First-principles data

| crystal | space group | functional | result |
|---|---|---|---|
| C10H24Cl3CuN | P-1, No. 2 | r2SCAN+rVV10 | field gradient Vzz (N) -1.70 ×10²¹ V/m²; field gradient's asymmetry (N) 0.33; quadrupole coupling size (N) 0.838 MHz; highest NQR line (N) 0.698 MHz; field gradient Vzz (Cu) -7.88 ×10²¹ V/m²; field gradient's asymmetry (Cu) 0.09 |
| C10H10Br2HgN6O2 | P-1, No. 2 | r2SCAN+rVV10 | hole mass (at 5° from the normal to the bc plane) 0.39 m_e; hole mass (along b) 3.0 m_e |